Crystal  Symmetry  System  Method  Remark  Result
Gd₃Al₄CmO₁₂  #6  -  r2SCAN  -  energy above the convex hull 2 meV atom⁻¹; atomisation energy per atom 6.77 eV atom⁻¹; theoretical density 8.11 g cm⁻³; total moment μ_tot 0.00 μB per formula unit; ΔE_f with SOC -3.547 eV atom⁻¹
CaAl₂C₂ (calcium aluminum carbide)  #164  -  r2SCAN  -  wavenumber of the most intense Raman band 402 cm-1; area % of the strongest Raman peak 57; absolute Raman efficiency of the dominant peak 1400 ×10⁻⁹ per cm per sr; combined scattering efficiency of all Raman-active modes 2400 ×10⁻⁹ per cm per sr; average ion-clamped dielectric constant 7.99
SnP2O7  P21/c  at 600 K  r2SCAN  -  median free path of the heat carriers 2.5 nm; median group velocity v_g of the heat carriers 2.6 km s⁻¹; median τ of heat-carrying phonons 1.1 ps
Zr₂RuPtSb₂ (zirconium ruthenium platinum antimonide)  #122  valence-band holes  HSE06 with spin–orbit coupling  -  Seebeck coefficient (1e+18 cm⁻³ doping, 900 K) 752 μV/K; Seebeck coefficient (1e+19 cm⁻³ doping, 900 K) 554 μV/K; Seebeck coefficient (1e+20 cm⁻³ doping, 900 K) 361 μV/K; Seebeck coefficient (1e+21 cm⁻³ doping, 900 K) 192 μV/K
Pt₃Ga in contact with a-SiO₂  -  -  r2SCAN  a learned potential made the glass  EWF 4.86 eV; vacuum work function of the separated metal slab 5.06 eV; unrelaxed W_ad 0.232 J/m2
C₂BrNO  #2  -  rVV10  -  bulk elastic modulus 9 GPa
Gd₅Y₃O₁₂ (gadolinium yttrium oxide)  #24  -  r2SCAN+rVV10  -  theoretical density 6.75 g cm⁻³; formation energy ΔE_cp relative to the most competing phases 0 meV atom⁻¹; atomisation energy per atom 7.26 eV atom⁻¹
CdZn4Se5  R3m  at 300 K  r2SCAN  -  grain-interior phonon thermal conductivity parallel to a at 100 nm grain size 4.9 W/m-K; lattice contribution to the thermal conductivity along b within one grain of size 100 nm 4.9 W/m-K; single-grain lattice thermal conductivity κ_l (c axis, 100 nm grain) 2.1 W/m-K
Li2TlAlSe4  I-4  -  r2SCAN  -  formation energy per atom -1.01 eV atom⁻¹
CrLiSi₂O₆  #14  -  r2SCAN+U  -  m_e* at 18° from the (100) plane normal 5.7 m_0; electron effective mass along b 6.0 m_0; m_e* (18° from [001]) 29 m_0
KAc₂UO₆ (potassium actinium uranium oxide)  #58  -  r2SCAN+U  -  3p orbital population per K atom (occupied states) 5.9; barycentre of the filled part of the K 3p band referenced to the valence band edge E_v -13.78 eV; 6d orbital population per Ac atom (occupied states) 1.1; barycentre of the filled part of the Ac 6d band referenced to the valence band edge E_v -3.21 eV; 5f orbital population per Ac atom (occupied states) 0.4; barycentre of the filled part of the Ac 5f band referenced to the valence band edge E_v -2.62 eV
cubic Laves phase Rh₂Pu  -  -  r2SCAN  -  net magnetic moment μ 1.62 Bohr magnetons per atom
intermetallic CaSn₃  #221  -  r2SCAN  -  principal EFG component V_zz at the Ca site 0.00 ×10²¹ V/m²; principal EFG component V_zz at the Sn site 12.8 ×10²¹ V/m²; EFG asymmetry parameter η at the Sn site 0.00
NbGe  Cmcm  -  r2SCAN  -  Re(ε) at 633 nm 8.9; imaginary part of the dielectric constant at a wavelength of 633 nm 23
Sr₂NH  #227  -  r2SCAN  -  principal EFG component V_zz at the Sr site 5.69 ×10²¹ V/m²; EFG asymmetry parameter η at the Sr site 0.00; Sr quadrupolar coupling magnitude 42.0 MHz; max. NQR freq. (Sr) 7.00 MHz; principal EFG component V_zz at the N site -0.70 ×10²¹ V/m²; EFG asymmetry parameter η at the N site 0.00
CaAl₂O₄ (calcium aluminum oxide)  #11  Ca 2p XPS peak, reference: calcium, in space group 225  r2SCAN  -  core-level binding energy referenced to the VBM 344.17 eV; BE shift -2.03 eV; initial-state BE shift -4.82 eV; final-state relaxation component of ΔBE 2.79 eV
CrSnS₃ (chromium tin sulfide)  #11  -  r2SCAN+rVV10  -  Drude plasma energy ħΩ_p 0.27 eV; Fermi velocity v_F (rms) 0.99 ×10⁵ m/s; figure of merit ρ_0λ 756 ×10⁻¹⁶ Ω m²; ω_p,min 0.11 eV; plasma frequency along the direction where it is highest 0.33 eV; resistivity–mean free path product along the best axis 482 ×10⁻¹⁶ Ω m²
Na₃LuC₃O₉  #40  -  r2SCAN shifted to the HSE06 gap  -  n (E ∥ a, λ = 589 nm) 1.62; n_b(589 nm) 1.65; n_c(589 nm) 1.58
Ba₅Sb₃H  #140  -  r2SCAN+rVV10  -  1s orbital population per H atom (occupied states) 1.6; barycentre of the filled part of the H 1s band referenced to the valence band edge E_v -3.25 eV
rock salt ErS  -  -  r2SCAN  -  mean atoms-in-molecules (AIM) basin volume for Er 15.3 Å^3; mean atoms-in-molecules (AIM) basin volume for S 25.0 Å^3
Ni2Se2BrCl  Pmm2  -  r2SCAN+rVV10  has imaginary modes  phonon ω_min (imaginary modes negative) -171 cm-1; upper limit of the phonon spectrum 326 cm-1
barium orthotitanate (101̄) [P2₁/c]/copper gallium sulfide (110) [I4̄2d] heterojunction  -  -  r2SCAN+rVV10 with HSE06 band edges  -  valence band offset ΔE_v (positive if lower in CuGaS₂) -2.85 eV; conduction band offset ΔE_c (positive if lower in CuGaS₂) 0.735 eV
Er₃CuSnS₇ (erbium copper tin sulfide)  #173  Mg_Cu defect, growth conditions most conducive to defect formation  r2SCAN with HSE06 band edges  further charges may be stable  defect formation enthalpy with the Fermi energy at midgap 0.96 eV
VBiO₃F  #14  -  r2SCAN+U  -  principal EFG component V_zz at the Bi site -43.1 ×10²¹ V/m²; EFG asymmetry parameter η at the Bi site 0.13; Bi quadrupolar coupling magnitude 440 MHz; max. NQR freq. (Bi) 73.2 MHz; principal EFG component V_zz at the V site 7.55 ×10²¹ V/m²; EFG asymmetry parameter η at the V site 0.34